Calculations on I4/mmm Pt2Si(100) on R-3m CuFeO2(01-12) with r2SCAN+rVV10 yield a shortest distance across the interface of 1.72 angstrom and an interface dipole of 0.35 eV. Calculations on cubic HfN(100) on a GaSe(0001) [P-6m2] substrate with r2SCAN+rVV10 yield a shortest distance across the interface of 2.81 angstrom and an interface dipole of -2.01 eV.